According to PET-OMat-S (machine-learned potential), intermetallic Mn$_{3}$Pb (P6$_{3}$/mmc, no. 194) has a Hill shear modulus of 63.01 GPa, a Hill-averaged Young's modulus of 167.6 GPa, a single-crystal elastic constant C11 of 204.0 GPa, a single-crystal elastic constant C12 of 119.4 GPa, a single-crystal elastic constant C13 of 119.8 GPa and a single-crystal elastic constant C33 of 424.2 GPa.